{"compound": "SrLiSb", "space_group": "Pnma", "method": "r²SCAN+rVV10", "density [g/cm³]": 4.41, "energy above competing phases [meV/atom]": -86, "cohesive energy [eV/atom]": 3.26}
{"compound": "AuDySi", "space_group": "P63mc", "method": "r2SCAN", "density [g/cm³]": 10.50, "energy above competing phases [meV/atom]": -19, "states at Fermi level [per eV per atom]": 0.40}
{"compound": "monoclinic CrKF3", "method": "r2SCAN", "density [g/cm³]": 3.40, "cohesive energy [eV/atom]": 4.27}
{"compound": "AlLiSi2O6", "space_group": "P43", "method": "r2SCAN", "density [g/cm³]": 2.36, "energy above competing phases [meV/atom]": 19, "cohesive energy [eV/atom]": 6.17, "observed": "AlLiSi2O6 (spodumene, C2/c): density = 3.2 g/cm³ (specific gravity of mineral)"}
{"compound": "SnMnLiS4", "space_group": "Imma", "method": "PBE", "density [g/cm³]": 3.71, "energy above competing phases [meV/atom]": 17, "cohesive energy [eV/atom]": 3.68, "states at Fermi level [per eV per atom]": 0.22}
{"compound": "NaBF4", "space_group": "P-43m", "method": "r2SCAN", "density [g/cm³]": 2.50, "energy above competing phases [meV/atom]": 51, "cohesive energy [eV/atom]": 4.92, "observed": "NaBF4 (phase not stated): density = 2.47 g/cm³ (298 K, orthorhombic crystals)"}
{"compound": "KNO3", "space_group": "P6322", "method": "r2SCAN", "density [g/cm³]": 1.94, "energy above competing phases [meV/atom]": 28, "cohesive energy [eV/atom]": 3.86, "observed": "KNO3 (Pnma): density = 2.1 g/cm³ (specific gravity), cohesive energy = 1804.1 kJ/mol (298 K)"}
{"compound": "Fe2Zr5H12", "space_group": "Cmmm", "method": "r2SCAN", "density [g/cm³]": 5.82, "energy above competing phases [meV/atom]": 36, "cohesive energy [eV/atom]": 3.93, "states at Fermi level [per eV per atom]": 0.16}